First-principles data

r²SCAN gives Sn4AgFe (space group I4/mcm, tetragonal) a N(EF) of 0.30 per eV per atom.
r²SCAN+rVV10 predicts that YLa3Sb4 (space group Cmmm, orthorhombic) has a DOS at the Fermi level (SOC included) of 0.10 per eV per atom.
r²SCAN gives GaTi3C2 MAX phase a direction-averaged coefficient of linear thermal expansion (CLTE) at 300 K of 7.0 ×10⁻⁶ K⁻¹, a mean coefficient of linear thermal expansion from 300 to 1000 K of 8.2 ×10⁻⁶ K⁻¹, a direction-averaged linear thermal expansivity at 300 K from a full quasi-harmonic calculation of 7.2 ×10⁻⁶ K⁻¹, an electronic thermal expansion coefficient αel of 0.1 ×10⁻⁶ K⁻¹, a thermodynamic Gruneisen parameter (300 K) of 1.39 and a thermal pressure coefficient at 300 K of 3.5 MPa/K.
HSE gives Sn3Co2Mn (space group Cmmm, orthorhombic) (+1% biaxial strain in the (100) plane) (remark: doubtful: it relaxed to a cell whose proportions differ from the given one's by over 8%) a DOS within ~0.2 eV of EF of 0.272 states/eV per atom, a spin polarization P close to the Fermi level of 26.90 %, a largest single-site spin moment (m_max) of 4.050 μB, a strain-induced change in total energy of 1.640 meV/atom and a ⟨σ∥⟩ (tension positive) of 1.352 GPa.
r²SCAN+rVV10 shifted to the HSE06 gap gives K2SrZrSe4 (space group P2/m) a calculated E_onset − Eg of 0.25 eV, a direct-transition absorption onset at α = 10 × 10⁴ cm⁻¹ of 2.90 eV, an α at 589 nm (direct transitions only) of 2.1 per μm and an ideal solar cell efficiency for a 0.5 μm thick absorber with direct absorption only of 22.0 %.
HSE gives the (001) face of RuPSe (space group P21/c, monoclinic) (terminated by P over Se, from the bulk band edges) a surface ionization potential of 5.65 eV.
r²SCAN+rVV10 predicts that P63/mmc Ti(0001) on F-43m AlSb(100), fit 4 (remark: this method failed a lab check: work of separation) has a work of separation (WoS) of 2.59 J/m².
r²SCAN gives Ti2Zr (space group Cmcm, orthorhombic) (remark: metallic, and in good metals electrons carry most of the heat) a bulk-to-shear modulus ratio of 2.43, a longitudinal wave velocity of 5.13 km s⁻¹, a transverse sound velocity of 2.64 km s⁻¹, a vm of 2.96 km s⁻¹, a Debye temperature of 328 K and a minimum lattice contribution to the thermal conductivity of 0.80 W/m·K.
r²SCAN predicts that NiPtGeSi (space group Pmn21, orthorhombic) has a lattice constant a of 3.541 Å, a b lattice parameter of 5.456 Å, a lattice constant c of 5.919 Å, a D_calc of 10.30 g/cm3 and a mean distance to the closest neighbouring atom of 2.369 Å.
DD-RSH-CAM gives the O vacancy (V_{O}) in NbScO4 (space group Pnc2, orthorhombic) (site 4c at 0.19 0.21 0.29) (remark: further charges may be stable) a (+2/+1) thermodynamic transition level above the valence band edge of 3.98 eV, a (+2/+1) thermodynamic transition level below the conduction band edge of 1.93 eV, a (+1/0) thermodynamic transition level above the valence band edge of 4.87 eV and a (+1/0) thermodynamic transition level below the conduction band edge of 1.03 eV.
r²SCAN+rVV10 predicts that the (0001) surface of dhcp La (space group P63/mmc) has a surface energy of 0.88 J/m².
r²SCAN+rVV10 with HSE06 band edges gives Fm-3m KF(100) on P-4m2 InGaAs2(001) [zincblende (100)] a band offset VBM(KF) − VBM(InGaAs2) of -4.31 eV and a band offset CBM(KF) − CBM(InGaAs2) of 3.53 eV.
HSE gives C26H36Cd2N2Se6 (space group P-1, triclinic) a calculated minimum vertical gap between the valence and conduction bands of 3.45 eV and a calculated Eg^SOC of 3.39 eV.
r²SCAN gives Pt3NiLa2Ge4 (space group P-4m2, tetragonal) a size of the Ni NMR quadrupolar coupling CQ of 2.17 MHz and a highest nuclear quadrupole resonance frequency of nickel of 1.08 MHz.
r²SCAN predicts that IrMo5V6 (space group Immm, orthorhombic) has a 400–700 nm absorption cross section per volume of a sphere in water in the small-particle limit of 9.6 μm²/μm³ and a 700–1350 nm absorption cross section per volume of a sphere in water in the small-particle limit of 3.6 μm²/μm³.
r²SCAN gives the (10-10) surface of Ba2InAlO5 (space group P63/mmc) (ending in half a plane of O over Ba3In2O2, 4 O and Ba2Al4O4, from the bulk band edges) a surface electron affinity of 2.84 eV.
r²SCAN+rVV10 predicts that InCu3Sb (space group P-6m2, hexagonal) has a mean atomic volume of 17.1 Å³ per atom.
r²SCAN gives Al3Au2CuHf3 (space group P-62m, hexagonal) an elastic constant C11 of 235 GPa, an elastic constant C12 of 95.8 GPa, an elastic constant C13 of 120 GPa, an elastic constant C33 of 203 GPa and an elastic constant C44 of 105 GPa.
r²SCAN + SOC predicts that Mg6Ge2Si (space group Immm) (remark: The undoped crystal's own electrons and holes change the coefficient by 10 μV/K or more up to 10¹⁹ per cm³ at 600 K and up to 10²⁰ at 900 K, and the second set's often at heavier doping and lower temperature too. Those values, of which some even have their sign reversed, hang on the gap, and on giving electrons and holes the same relaxation time. r2SCAN usually makes a gap too narrow. HSE06 gives these bands a gap of 0.47 eV) has a ratio of electrical conductivity to relaxation time at 300 K without doping of 0.0014 ×10¹⁸ per Ω m s, a ratio of electrical conductivity to relaxation time at 600 K without doping of 0.20 ×10¹⁸ per Ω m s and a ratio of electrical conductivity to relaxation time at 900 K without doping of 1.3 ×10¹⁸ per Ω m s.
HSE06 + SOC gives PtSrGe3 (space group I4mm, tetragonal) a ratio of electrical conductivity to relaxation time at 300 K without doping of 470 ×10¹⁸ per Ω m s, a ratio of electrical conductivity to relaxation time at 600 K without doping of 470 ×10¹⁸ per Ω m s and a ratio of electrical conductivity to relaxation time at 900 K without doping of 470 ×10¹⁸ per Ω m s.
r²SCAN predicts that Al2AgMg8 (space group Immm, orthorhombic) has a 4d-projected local density of states at the Fermi level per eV per silver atom of 0.026 and a 3p-projected local density of states at the Fermi level per eV per aluminum atom of 0.52.
r²SCAN+rVV10 predicts that C7H8Br2 (space group P-1, triclinic) has a 2p orbital population per C atom (occupied states) of 3.2, a 1s orbital population per H atom (occupied states) of 0.7, a band center ε_1s − E_VBM of occupied H states of -5.15 eV, a 4p orbital population per Br atom (occupied states) of 5.1 and a band center ε_4p − E_VBM of occupied Br states of -2.16 eV.
HSE06 + SOC predicts that PdBaSi (space group P213, cubic) has a ratio of electrical conductivity to relaxation time at 300 K without doping of 120 ×10¹⁸ per Ω m s, a ratio of electrical conductivity to relaxation time at 600 K without doping of 120 ×10¹⁸ per Ω m s and a ratio of electrical conductivity to relaxation time at 900 K without doping of 120 ×10¹⁸ per Ω m s.
optB88-vdW predicts that SnC (space group P63mc, hexagonal) (+1.6% uniaxial strain along [11-20]) has a conduction-band effective mass of 0.10 m₀.
r²SCAN with HSE06 band edges gives Li on Mg's site in MgB2C2 (space group Cmce) (site 8f at 0 0.22 0.49, in the growth that favours it most) a formation energy for EF in the middle of the band gap of 0.51 eV.
r²SCAN+rVV10 with HSE06 band edges gives the In vacancy (V_{In}) in InZnGeAs3 (space group Cm, monoclinic) (remark: further charges may be stable) a (+1/-1) thermodynamic transition level above the valence band edge of 0.12 eV and a (+1/-1) thermodynamic transition level below the conduction band edge of 0.18 eV.
r²SCAN predicts that BiSc2Se (space group C2/m, monoclinic) has a lattice constant a of 6.969 Å, a b lattice parameter of 4.025 Å, a lattice constant c of 7.106 Å, a D_calc of 6.662 g/cm3, a mean distance to the closest neighbouring atom of 2.821 Å and a Bi–neighbour distance averaged over the 6 closest atoms of 2.966 Å.
r²SCAN shifted to the HSE06 gap predicts that delafossite LaCuO2 (space group R-3m) has a no(589 nm) of 2.16 and a nc(589 nm) of 2.01.
r²SCAN+rVV10 predicts that a WN (10-12) [P-6m2]/CuAlO2 (10-10) [P63/mmc] junction has a shortest nearest-neighbour distance across the interface of 1.98 Å and an interface dipole potential step ΔV of 0.73 eV.
r²SCAN gives ScW2Tc3 (space group P4/mmm) a N(EF) of 0.31 per eV per atom.
HSE predicts that BiAlGeO5 (space group Pbam) has a calculated minimum vertical gap between the valence and conduction bands of 3.30 eV, a calculated Eg^SOC of 3.00 eV and a calculated direct band gap with SOC of 3.00 eV.
r²SCAN + SOC gives electron carriers in C6H16O4SSn (space group P-1, triclinic) a Seebeck coefficient at 900 K and a carrier concentration of 1e+18 cm⁻³ of -619 μV K⁻¹, a Seebeck coefficient at 900 K and a carrier concentration of 1e+19 cm⁻³ of -421 μV K⁻¹, a Seebeck coefficient at 900 K and a carrier concentration of 1e+20 cm⁻³ of -227 μV K⁻¹ and a Seebeck coefficient at 900 K and a carrier concentration of 1e+21 cm⁻³ of -51 μV K⁻¹.